First-principles data

F₆LiNiV in P4₂nm was studied in r2SCAN, where its conventional cell volume equals 193.5 Å³, its number of atoms in the cell equals 18 and its volume per atom equals 10.75 Å³.